First-principles data

SCAN gives rock-salt KCl in Fm-3m a volume of the unit cell (8 atoms) of 244.8 Å³ and a volume per atom of 30.60 Å³.